Computed values

rhombohedral Ni3Mg2Ge2 (R3m) / r2SCAN / position of the reflectivity dip 440 nm / reflectance at the dip 32 %
rhombohedral GaZn6PdBa2 (R-3m) / r2SCAN / position of the reflectivity dip 580 nm / reflectance at the dip 54 %
orthorhombic In3Ag3Y2Ca (Amm2) / r2SCAN / position of the reflectivity dip 490 nm / reflectance at the dip 48 %
monoclinic Ta4BTe5 (C2/m) / r2SCAN / position of the reflectivity dip 420 nm / reflectance at the dip 38 %
rhombohedral HfCrN2 (R-3m) / r2SCAN / position of the reflectivity dip 660 nm / reflectance at the dip 21 %
Sr2PtCu3Sb4 (P-4m2) / r2SCAN / position of the reflectivity dip 570 nm / reflectance at the dip 34 %
C14 Laves phase Au2K / r2SCAN / position of the reflectivity dip 600 nm / reflectance at the dip 29 %
rhombohedral NiTe (R-3m) / r2SCAN+rVV10 / position of the reflectivity dip 690 nm / reflectance at the dip 65 %
tetragonal CuSr2IO6 (I4/m) / r2SCAN / position of the reflectivity dip 440 nm / reflectance at the dip 5 %
tetragonal ScY4Se5 (I4/m) / r2SCAN / position of the reflectivity dip 400 nm / reflectance at the dip 6 %
LaIn2 (P6/mmm) / r2SCAN / position of the reflectivity dip 400 nm / reflectance at the dip 46 %
tetragonal MgSr4Ba (P4/mmm) / r2SCAN / position of the reflectivity dip 480 nm / reflectance at the dip 45 %